First-principles data

Rb2Cr4O13 (P21/c); r2SCAN shifted to the HSE06 gap; photon energy hν at the 1 per micron onset of direct absorption 3.74 eV; calculated absorption onset relative to the band gap 0.45 eV; photon energy hν at the 10 per micron onset of direct absorption 3.86 eV; absorption coefficient at 589 nm from direct transitions 0.00 per μm; theoretical maximum power conversion efficiency of a 0.5 μm thick solar cell from direct absorption 1.1 %
CaHAt2 (P-1); r2SCAN shifted to the HSE06 gap with spin–orbit coupling; photon energy hν at the 1 per micron onset of direct absorption 3.79 eV; calculated absorption onset relative to the band gap 0.29 eV; photon energy hν at the 10 per micron onset of direct absorption 4.14 eV; absorption coefficient at 589 nm from direct transitions 0.00 per μm; theoretical maximum power conversion efficiency of a 0.5 μm thick solar cell from direct absorption 0.5 %
K2CuCdF6 (P4/mmm); r2SCAN shifted to the HSE06 gap; photon energy hν at the 1 per micron onset of direct absorption 3.91 eV; calculated absorption onset relative to the band gap 0.15 eV; photon energy hν at the 10 per micron onset of direct absorption 5.86 eV; absorption coefficient at 589 nm from direct transitions 0.00 per μm; theoretical maximum power conversion efficiency of a 0.5 μm thick solar cell from direct absorption 0.1 %
RbNa2MoF6 (Pnnm); r2SCAN+U shifted to the HSE06 gap; photon energy hν at the 1 per micron onset of direct absorption 7.16 eV; calculated absorption onset relative to the band gap 3.35 eV; photon energy hν at the 10 per micron onset of direct absorption 8.20 eV; absorption coefficient at 589 nm from direct transitions 0.00 per μm; theoretical maximum power conversion efficiency of a 0.5 μm thick solar cell from direct absorption 0.0 %